First-principles data

Within r²SCAN+DMFT at 600 K with a fixed double counting, Fe4Co8Ga3Ge (R-3m) is found to have a resistivity's change with a tenth of the assumed scattering rate of 8 %, a paramagnet's power factor at 600 K by DMFT of 3.2 μW/(cm K²) and a paramagnet's electronic thermal conductivity at 600 K by DMFT of 8.8 W/(m K).